DFT results

Q: What does HSE06 hybrid DFT give for trigonal PbZn3SSe3 [P3m1]?
A: The volume of the unit cell (Z = 1) is 203.5 Å³.

Task: estimate the PET-OMat-S+D3(BJ) (machine-learned potential) result for CdS [P63/mmc].
Answer: volume of the unit cell (Z = 2) 81.26 Å³

Task: estimate the DFT (PBEsol) result for tetragonal PdPt3Ni4Sn8 [I4mm].
Answer: volume of the unit cell 566.8 Å³ and number of formula units Z 2

Q: What does HSE06 hybrid DFT give for CuAgIn4 [P4/mmm]?
A: The volume of the unit cell (Z = 1) is 137.0 Å³.

Q: What does MS2 give for tetragonal SrWO4?
A: The volume of the unit cell (24 atoms) is 351.4 Å³ and the volume per atom is 14.64 Å³.

Q: What does r2SCAN meta-GGA give for FePdAu2 [P4/mmm]?
A: The volume of the unit cell (4 atoms) is 62.48 Å³ and the volume per atom is 15.62 Å³.

Q: What does r²SCAN+U give for CoSeO4·H2O [C2/c]?
A: The volume of the unit cell is 384.8 Å³ and the number of formula units Z is 4.

Task: estimate the r2SCAN meta-GGA result for orthorhombic PbZrO3 [Ima2].
Answer: volume of the unit cell 860.4 Å³ and number of formula units Z 12

Q: What does DFT (PBEsol) give for orthorhombic Al3PAsSb [Imm2]?
A: The volume of the unit cell (Z = 2) is 288.1 Å³.

Task: estimate the r²SCAN+rVV10 result for tetragonal BaLa2ZnS5 [I4/mcm].
Answer: volume of the unit cell (Z = 4) 864.0 Å³

Q: What does MACE-MPA-0 (machine-learned potential) give for orthorhombic Li3Sc3Ag3AlGa2 [Imm2]?
A: The volume of the unit cell is 406.5 Å³, the number of formula units Z is 2 and the volume per atom is 16.94 Å³.

Q: What does r2SCAN meta-GGA give for orthorhombic CdAl2Se4 [Pmm2]?
A: The volume of the unit cell is 183.5 Å³ and the number of formula units Z is 1.